According to r2SCAN+rVV10, 43.8Al2O3–26.6ZrO2–12.5La2O3–17.2TiO2 glass (mol%) (remark: a learned potential made the glass) has a mean Born charge (Al) of 2.87 e, a mean Born charge (La) of 4.13 e, a mean Born charge (O) of -2.17 e, a mean Born charge (Ti) of 4.35 e and a mean Born charge (Zr) of 4.78 e.
At the r2SCAN+rVV10 level, a-Hf0.44Ta0.29Al0.22Sc0.05O2.01 (remark: a learned potential made the glass) shows a mean Born charge (Al) of 3.05 e, a mean Born charge (Hf) of 4.97 e, a mean Born charge (O) of -2.37 e, a mean Born charge (Sc) of 3.91 e and a mean Born charge (Ta) of 5.81 e.
According to r2SCAN+rVV10, 83TiO2–17Bi2O3 glass (mol%) (remark: a learned potential made the glass) has a mean Born charge (Bi) of 4.61 e, a mean Born charge (O) of -2.70 e and a mean Born charge (Ti) of 5.16 e.
At the r2SCAN+rVV10 level, a-Zn0.53Ga0.39Sn0.08O1.275 (remark: a learned potential made the glass) shows a mean Born charge (Ga) of 2.92 e, a mean Born charge (O) of -2.02 e, a mean Born charge (Sn) of 3.95 e and a mean Born charge (Zn) of 2.12 e.
At the r2SCAN+rVV10 level, a-Si0.65Na0.22Ba0.13O1.54 (remark: a learned potential made the glass) shows a mean Born charge (Ba) of 2.54 e, a mean Born charge (Na) of 1.08 e, a mean Born charge (O) of -1.66 e and a mean Born charge (Si) of 3.06 e.
At the r2SCAN+rVV10 level, a-Bi0.5Pb0.5O1.25 (remark: a learned potential made the glass; the cells have voids) shows a mean Born charge (Bi) of 3.64 e, a mean Born charge (O) of -2.54 e and a mean Born charge (Pb) of 2.74 e.
According to r2SCAN+rVV10, amorphous As10Se60S30 (remark: a learned potential made the glass) has a mean Born charge (As) of 1.55 e, a mean Born charge (S) of -0.40 e and a mean Born charge (Se) of -0.06 e.
At the r2SCAN+rVV10 level, a-Y0.54Hf0.34Ti0.12O1.73 (remark: a learned potential made the glass) shows a mean Born charge (Hf) of 4.86 e, a mean Born charge (O) of -2.48 e, a mean Born charge (Ti) of 4.57 e and a mean Born charge (Y) of 3.84 e.
At the r2SCAN+rVV10 level, a-Sr0.39Ta0.31Zr0.3O1.765 (remark: a learned potential made the glass) shows a mean Born charge (O) of -2.32 e, a mean Born charge (Sr) of 2.59 e, a mean Born charge (Ta) of 5.35 e and a mean Born charge (Zr) of 4.75 e.
At the r2SCAN+rVV10 level, a-Al0.21Si0.1Te0.69O1.895 (remark: a learned potential made the glass) shows a mean Born charge (Al) of 3.14 e, a mean Born charge (O) of -2.03 e, a mean Born charge (Si) of 3.61 e and a mean Born charge (Te) of 4.09 e.
At the r2SCAN+rVV10 level, a-Si0.54N0.46 (ρ = 2.725 g/cm³) (remark: a learned potential made the glass) shows a mean Born charge (N) of -2.84 e and a mean Born charge (Si) of 2.42 e.
According to r2SCAN+rVV10, a-Hf0.51Al0.49O1.755 (remark: a learned potential made the glass) has a mean Born charge (Al) of 2.96 e, a mean Born charge (Hf) of 4.82 e and a mean Born charge (O) of -2.22 e.
According to r2SCAN+rVV10, a-Al0.53La0.47O1.5 (remark: a learned potential made the glass) has a mean Born charge (Al) of 2.65 e, a mean Born charge (La) of 3.96 e and a mean Born charge (O) of -2.18 e.
At the r2SCAN+rVV10 level, a-Ge14Sb23Se63 (remark: a learned potential made the glass) shows a mean Born charge (Ge) of 2.50 e, a mean Born charge (Sb) of 2.88 e and a mean Born charge (Se) of -1.60 e.
According to r2SCAN+rVV10, a-AlBSiOxNy (Al:B:Si = 47:34:19, O:N = 95:5) (remark: a learned potential made the glass) has a mean Born charge (Al) of 2.78 e, a mean Born charge (B) of 2.18 e, a mean Born charge (N) of -1.96 e, a mean Born charge (O) of -1.70 e and a mean Born charge (Si) of 3.19 e.
According to r2SCAN+rVV10, a-Ge5S81Te14 (remark: a learned potential made the glass) has a mean Born charge (Ge) of 2.72 e, a mean Born charge (S) of -0.38 e and a mean Born charge (Te) of 1.32 e.
At the r2SCAN+rVV10 level, a-Hf0.58Zr0.23La0.19O1.905 (remark: a learned potential made the glass) shows a mean Born charge (Hf) of 4.92 e, a mean Born charge (La) of 4.29 e, a mean Born charge (O) of -2.53 e and a mean Born charge (Zr) of 4.99 e.
According to r2SCAN+rVV10, amorphous Hf51Sc49 oxide (remark: a learned potential made the glass) has a mean Born charge (Hf) of 4.92 e, a mean Born charge (O) of -2.49 e and a mean Born charge (Sc) of 3.78 e.
According to r2SCAN+rVV10, amorphous Si58Al15B14Sr13 oxynitride with 50% N (remark: a learned potential made the glass) has a mean Born charge (Al) of 2.73 e, a mean Born charge (B) of 1.96 e, a mean Born charge (N) of -2.22 e, a mean Born charge (O) of -1.89 e, a mean Born charge (Si) of 3.14 e and a mean Born charge (Sr) of 2.49 e.
At the r2SCAN+rVV10 level, amorphous Zr51Bi49 oxide (remark: a learned potential made the glass) shows a mean Born charge (Bi) of 4.05 e, a mean Born charge (O) of -2.63 e and a mean Born charge (Zr) of 5.19 e.
At the r2SCAN+rVV10 level, a-C19H30O7Si44 (ρ = 2.209 g/cm³) (remark: a learned potential made the glass) shows a mean Born charge (C) of -2.54 e, a mean Born charge (H) of -0.51 e, a mean Born charge (O) of -2.25 e and a mean Born charge (Si) of 1.80 e.
At the r2SCAN+rVV10 level, a-Si–N–H (54 at.% Si, 25 at.% N and 21 at.% H, ρ = 2.555 g/cm³) (remark: a learned potential made the glass) shows a mean Born charge (H) of -0.50 e, a mean Born charge (N) of -3.05 e and a mean Born charge (Si) of 1.61 e.
According to r2SCAN+rVV10, a-Si0.44B0.37P0.19O1.91 (remark: a learned potential made the glass) has a mean Born charge (B) of 2.30 e, a mean Born charge (O) of -1.53 e, a mean Born charge (P) of 3.37 e and a mean Born charge (Si) of 3.29 e.
According to r2SCAN+rVV10, a-SiYOxNy (Si:Y = 94:6, O:N = 52:48) (remark: a learned potential made the glass) has a mean Born charge (N) of -2.23 e, a mean Born charge (O) of -1.87 e, a mean Born charge (Si) of 3.22 e and a mean Born charge (Y) of 3.53 e.
According to r2SCAN+rVV10, a-Pb0.5Bi0.3Te0.2O1.35 (remark: a learned potential made the glass) has a mean Born charge (Bi) of 3.79 e, a mean Born charge (O) of -2.43 e, a mean Born charge (Pb) of 2.89 e and a mean Born charge (Te) of 3.54 e.
According to r2SCAN+rVV10, a-Zr0.38Nb0.33Hf0.29O2.165 (remark: a learned potential made the glass) has a mean Born charge (Hf) of 5.28 e, a mean Born charge (Nb) of 5.96 e, a mean Born charge (O) of -2.55 e and a mean Born charge (Zr) of 5.34 e.
According to r2SCAN+rVV10, a-Ta0.72Si0.21Ti0.07O2.36 (remark: a learned potential made the glass) has a mean Born charge (O) of -2.32 e, a mean Born charge (Si) of 4.05 e, a mean Born charge (Ta) of 5.96 e and a mean Born charge (Ti) of 4.73 e.